When monoclinic Mo2Cr3C2 (space group C2/m, #12) is calculated with r²SCAN, the magnetization is 0.12 T and the spin polarization at the Fermi level is 14 %. We ran r2SCAN+U on cubic Sr2FeAmO6 (space group Fm-3m, #225) and found that its magnetization is 0.77 T. When rhombohedral Mn4Co8Ga3Si (space group R-3m, #166) is calculated with r²SCAN, the magnetization is 1.15 T and the spin polarization at the Fermi level is 48 %. We ran r2SCAN+U on monoclinic MgCo2V2O8 (space group Pm, #6) and found that its magnetization is 0.46 T. We ran r²SCAN on monoclinic BaYCoMnO5 (space group Pm, #6) and found that its magnetization is 0.17 T and its spin polarization at the Fermi level is 35 %. We ran r2SCAN+rVV10 on triclinic C20H20MnN6O10 (space group P-1, #2) and found that its magnetization is 0.11 T. When Sc12ZnIn3 (space group P4/mmm) is calculated with r²SCAN, the magnetization is 0.22 T and the spin polarization at the Fermi level is 74 %. When monoclinic NiRhCu (space group P2_1/m, #11) is calculated with r²SCAN, the magnetization is 0.43 T and the spin polarization at the Fermi level is -47 %. When monoclinic Ce5Cr2S12 (space group C2/m, #12) is calculated with r²SCAN, the magnetization is 0.21 T and the spin polarization at the Fermi level is 100 %. When tetragonal Ti5Co4Al (space group P4/mmm, #123) is calculated with r²SCAN, the magnetization is 0.39 T and the spin polarization at the Fermi level is 57 %. We ran r²SCAN on D03 triiron silicide and found that its magnetization is 1.72 T and its spin polarization at the Fermi level is -40 %. Experiment gives Fe3Si (Fm-3m) a saturation magnetisation of 1.24 T. We ran r²SCAN on monoclinic NbNi2Pt8 (space group C2/m, #12) and found that its magnetization is 0.20 T and its spin polarization at the Fermi level is -21 %. We ran r²SCAN on hexagonal FeNi3 (space group P6_3/mmc, #194) and found that its magnetization is 1.41 T and its spin polarization at the Fermi level is -60 %. When FeNi3 (fcc) is measured, the saturation magnetisation is 1.265 T (300 K). We ran r2SCAN+rVV10 on monoclinic Ag3ReBr2Cl6 (space group C2/m, #12) and found that its magnetization is 0.080 T and its spin polarization at the Fermi level is 100 %. We ran r²SCAN on RhPd7 (space group Fm-3m) and found that its magnetization is 0.42 T and its spin polarization at the Fermi level is -62 %. We ran r2SCAN+U on trigonal KBaMoF6 (space group P-31c, #163) and found that its magnetization is 0.22 T. When orthorhombic vanadium dioxide (space group Pnma, #62) is calculated with r2SCAN+U, the magnetization is 0.26 T. We ran r²SCAN on BaMnAm2S5 (space group I4/mcm) and found that its magnetization is 0.94 T and its spin polarization at the Fermi level is 100 %. When monoclinic MgNbF6 (space group C2/m, #12) is calculated with r²SCAN, the magnetization is 0.10 T. We ran r2SCAN+rVV10 on K2Au2NpTe4 (space group C2/m) and found that its magnetization is 0.14 T and its spin polarization at the Fermi level is 60 %. When monoclinic Cu3Ni2RhO6 (space group C2/m, #12) is calculated with r2SCAN+U, the magnetization is 0.18 T and the spin polarization at the Fermi level is 100 %. When Mn2Fe5 (space group P-1) is calculated with r²SCAN, the magnetization is 1.73 T and the spin polarization at the Fermi level is -28 %. We ran r²SCAN on Li4U3TiS8 (space group R-3m) and found that its magnetization is 0.36 T and its spin polarization at the Fermi level is 100 %. We ran r2SCAN+U on NaCaPuBr6 (space group P-31c) and found that its magnetization is 0.19 T.